r2SCAN with HSE06 band edges predicts that sulfur at the oxygen position (S_O) in BeSeO₃·H₂O (space group P2₁2₁2₁, #19) (Wyckoff position 4a at (0.21, 0.83, 0.88), chemical potentials most favourable to the defect) has a formation energy with Fermi level at valence band top (charge +2) of 2.05 eV, a formation energy with Fermi level at valence band top (charge +1) of 2.68 eV, a formation energy with Fermi level at valence band top (charge 0) of 4.13 eV, a formation energy with Fermi level at valence band top (charge -1) of 9.33 eV and a formation energy with Fermi level at valence band top (charge -2) of 15.04 eV. r2SCAN+rVV10 with HSE06 band edges gives Br on O's site in Rb2(OH)Br (space group P21/m) (in the growth that favours it most) a formation energy with Fermi level at valence band top (charge +1) of 0.47 eV, a formation energy with Fermi level at valence band top (charge 0) of 3.72 eV and a formation energy with Fermi level at valence band top (charge -1) of 7.39 eV. r2SCAN+rVV10 with HSE06 band edges predicts that a selenium vacancy (V_Se) in ordered W₀.₅Mo₀.₅TeSe (space group P6̄m2, #187) (at the defect's most favorable μ limit) (remark: further charges may be stable) has a formation energy with Fermi level at valence band top (charge 0) of 2.85 eV, a formation energy with Fermi level at valence band top (charge -1) of 3.70 eV and a formation energy with Fermi level at valence band top (charge -2) of 5.35 eV. r2SCAN with HSE06 band edges predicts that an aluminum vacancy (V_Al) in ordered In₀.₇₅Al₀.₂₅P (space group P4̄3m, #215) (at the defect's most favorable μ limit) (remark: further charges may be stable) has a formation energy with Fermi level at valence band top (charge +3) of 0.98 eV, a formation energy with Fermi level at valence band top (charge +2) of 1.61 eV, a formation energy with Fermi level at valence band top (charge +1) of 1.75 eV, a formation energy with Fermi level at valence band top (charge 0) of 3.07 eV and a formation energy with Fermi level at valence band top (charge -1) of 4.55 eV. r2SCAN with HSE06 band edges gives a scandium vacancy (V_Sc) in ScKO₂ (space group R3̄m, #166) (at the defect's most favorable μ limit) a formation energy with Fermi level at valence band top (charge +2) of 3.61 eV, a formation energy with Fermi level at valence band top (charge +1) of 4.27 eV, a formation energy with Fermi level at valence band top (charge -2) of 7.52 eV and a formation energy with Fermi level at valence band top (charge -3) of 9.63 eV. r2SCAN+rVV10 with HSE06 band edges predicts that interstitial hydrogen (Hᵢ) in CuYBaTe₃ (space group Cmcm, #63) (at the defect's most favorable μ limit) has a formation energy with Fermi level at valence band top (charge +1) of 1.31 eV, a formation energy with Fermi level at valence band top (charge 0) of 1.97 eV and a formation energy with Fermi level at valence band top (charge -1) of 2.65 eV. r2SCAN with HSE06 band edges predicts that Hf vacancy in Sr2Hf3O8 (space group C2/m) (site 4h at 0 0.26 0.5, in the growth that favours it most) has a formation energy with Fermi level at valence band top (charge +3) of 3.19 eV, a formation energy with Fermi level at valence band top (charge +2) of 3.80 eV, a formation energy with Fermi level at valence band top (charge +1) of 4.98 eV, a formation energy with Fermi level at valence band top (charge 0) of 6.29 eV and a formation energy with Fermi level at valence band top (charge -1) of 7.79 eV. r2SCAN with HSE06 band edges predicts that interstitial hydrogen (Hᵢ) in Y₄Si₂O₇S₃ (space group I4₁/amd, #141) (at the defect's most favorable μ limit) has a formation energy with Fermi level at valence band top (charge +1) of -0.56 eV and a formation energy with Fermi level at valence band top (charge -1) of 3.91 eV. r2SCAN+rVV10 with HSE06 band edges predicts that a tellurium vacancy (V_Te) in ordered Hg₀.₂₅Cd₀.₇₅Te (space group I4̄2m, #121) (at the defect's most favorable μ limit) (remark: further charges may be stable) has a formation energy with Fermi level at valence band top (charge +2) of 0.81 eV and a formation energy with Fermi level at valence band top (charge 0) of 1.77 eV. r2SCAN with HSE06 band edges gives N on S's site in Ag3PS4 (space group Pmn21) (site 2a at 0 0.08 0.6, in the growth that favours it most) a formation energy with Fermi level at valence band top (charge +2) of 3.55 eV, a formation energy with Fermi level at valence band top (charge +1) of 2.92 eV, a formation energy with Fermi level at valence band top (charge 0) of 2.96 eV and a formation energy with Fermi level at valence band top (charge -1) of 3.00 eV. r2SCAN with HSE06 band edges gives nitrogen at the tellurium position (N_Te) in Be₃ZnTe₄ (space group P4̄3m, #215) (at the defect's most favorable μ limit) a formation energy with Fermi level at valence band top (charge 0) of 3.22 eV and a formation energy with Fermi level at valence band top (charge -1) of 3.34 eV. r2SCAN+rVV10 with HSE06 band edges predicts that Sb on Te's site in Cu3TaTe4 (space group P-43m) (in the growth that favours it most) has a formation energy with Fermi level at valence band top (charge 0) of 1.41 eV and a formation energy with Fermi level at valence band top (charge -1) of 1.68 eV. r2SCAN with HSE06 band edges gives manganese at the zirconium position (Mn_Zr) in ordered Zr₀.₇₅Ti₀.₂₅O₂ (space group I4̄2m, #121) (Wyckoff 4d, x = 0, y = 0.5, z = 0.25, most favourable chemical potentials for this defect) a formation energy with Fermi level at valence band top (charge +1) of -0.34 eV, a formation energy with Fermi level at valence band top (charge -1) of 3.50 eV and a formation energy with Fermi level at valence band top (charge -2) of 6.37 eV. r2SCAN with HSE06 band edges gives lithium at the calcium position (Li_Ca) in CaSe₂O₅ (space group Pbca, #61) (at the defect's most favorable μ limit) a formation energy with Fermi level at valence band top (charge +2) of 0.93 eV, a formation energy with Fermi level at valence band top (charge 0) of 1.63 eV and a formation energy with Fermi level at valence band top (charge -1) of 2.85 eV. r2SCAN+rVV10 with HSE06 band edges gives lanthanum at the calcium position (La_Ca) in Bi₂Mg₂Ca (space group P3̄m1, #164) (at the defect's most favorable μ limit) (remark: further charges may be stable) a formation energy with Fermi level at valence band top (charge +1) of -0.57 eV. r2SCAN with HSE06 band edges gives Tb on La's site in rhombohedral LaOF (space group R-3m) (in the growth that favours it most) (remark: further charges may be stable) a formation energy with Fermi level at valence band top (charge +1) of -0.48 eV, a formation energy with Fermi level at valence band top (charge 0) of 0.33 eV and a formation energy with Fermi level at valence band top (charge -1) of 5.54 eV. r2SCAN with HSE06 band edges predicts that arsenic at the sulfur position (As_S) in IrS₂ (space group Pnma, #62) (4c position, (x, y, z) = (0.26, 0.25, 0.68), growth chemical potentials minimizing the defect's E_form) has a formation energy with Fermi level at valence band top (charge 0) of 1.07 eV and a formation energy with Fermi level at valence band top (charge -1) of 1.13 eV. r2SCAN+rVV10 with HSE06 band edges predicts that a zinc vacancy (V_Zn) in ordered Cd₀.₅Zn₀.₅Te (space group P3m1, #156) (at the defect's most favorable μ limit) has a formation energy with Fermi level at valence band top (charge +3) of 2.39 eV, a formation energy with Fermi level at valence band top (charge +2) of 1.95 eV, a formation energy with Fermi level at valence band top (charge +1) of 2.60 eV, a formation energy with Fermi level at valence band top (charge 0) of 1.76 eV, a formation energy with Fermi level at valence band top (charge -1) of 1.93 eV and a formation energy with Fermi level at valence band top (charge -2) of 2.23 eV. r2SCAN with HSE06 band edges gives strontium at the silver position (Sr_Ag) in Ga₂CuAgO₄ (space group P6̄m2, #187) (at the defect's most favorable μ limit) a formation energy with Fermi level at valence band top (charge +1) of 2.09 eV and a formation energy with Fermi level at valence band top (charge 0) of 3.67 eV. r2SCAN with HSE06 band edges predicts that a tellurium vacancy (V_Te) in MgBaTe₂O₇ (space group Ama2, #40) (4b site (0.25, 0.43, 0.26), under growth conditions most favorable to the defect) (remark: further charges may be stable) has a formation energy with Fermi level at valence band top (charge +3) of 2.16 eV, a formation energy with Fermi level at valence band top (charge +2) of 2.66 eV, a formation energy with Fermi level at valence band top (charge +1) of 3.25 eV and a formation energy with Fermi level at valence band top (charge 0) of 4.91 eV. r2SCAN+rVV10 with HSE06 band edges predicts that Pb on Bi's site in Ba2BiInS5 (space group Cmc21) (in the growth that favours it most) has a formation energy with Fermi level at valence band top (charge +1) of 0.07 eV, a formation energy with Fermi level at valence band top (charge 0) of 0.49 eV and a formation energy with Fermi level at valence band top (charge -1) of 1.18 eV. r2SCAN+rVV10 with HSE06 band edges gives a magnesium vacancy (V_Mg) in ordered Mg₀.₅Zn₀.₅Se (space group Pmn2₁, #31) (at the defect's most favorable μ limit) a formation energy with Fermi level at valence band top (charge +3) of 1.52 eV, a formation energy with Fermi level at valence band top (charge +2) of 1.29 eV, a formation energy with Fermi level at valence band top (charge 0) of 2.68 eV, a formation energy with Fermi level at valence band top (charge -1) of 3.03 eV and a formation energy with Fermi level at valence band top (charge -2) of 4.53 eV. r2SCAN with HSE06 band edges predicts that interstitial Li in Y(BH4)3 (space group Fm-3c) (in equilibrium with the phases into which the crystal would decompose) has a formation energy with Fermi level at valence band top (charge +1) of -2.81 eV, a formation energy with Fermi level at valence band top (charge 0) of 2.46 eV and a formation energy with Fermi level at valence band top (charge -1) of 9.18 eV. r2SCAN with HSE06 band edges gives a gold-on-scandium antisite (Au_Sc) in MgAgAs-type SnAuSc (at the defect's most favorable μ limit) a formation energy with Fermi level at valence band top (charge 0) of 1.34 eV, a formation energy with Fermi level at valence band top (charge -1) of 1.36 eV and a formation energy with Fermi level at valence band top (charge -2) of 1.48 eV.